{"compound": "In4P2AsSb", "space_group": "Pmm2", "method": "DFT-LDA", "cell volume V [Å³]": 221.8, "number of formula units Z": 1}
{"compound": "Ir2Ga2Sn", "space_group": "P-3m1", "method": "DFT (r2SCAN)", "cell volume (Z = 1) [Å³]": 86.12, "volume per atom [Å³]": 17.22}